Simulation summary

Within r2SCAN, Sc2CoAgC in P4/mmm is found to have a magnitude of CQ(Co) of 78.7 MHz, a highest-frequency Co NQR line of 16.9 MHz, an EFG Vzz (Ag) of -2.40 ×10²¹ V/m², an EFG asymmetry parameter η at the Ag site of 0.00, an EFG Vzz (C) of -2.21 ×10²¹ V/m² and an EFG asymmetry parameter η at the C site of 0.00.
Within r2SCAN, monoclinic Ba8ZnGe2 in C2/m is found to have a magnitude of CQ(Ge) of 9.08 MHz and a highest-frequency Ge NQR line of 1.44 MHz.
tetragonal Hf2V2Rh in I4/mmm was studied in r2SCAN, where its magnitude of CQ(V) equals 4.08 MHz, its highest-frequency V NQR line equals 0.874 MHz, its EFG Vzz (Rh) equals -5.78 ×10²¹ V/m² and its EFG asymmetry parameter η at the Rh site equals 0.08.
Within r2SCAN, tetragonal Ag3GeS4 in I-42m is found to have a magnitude of CQ(S) of 19.8 MHz and a highest-frequency S NQR line of 9.88 MHz.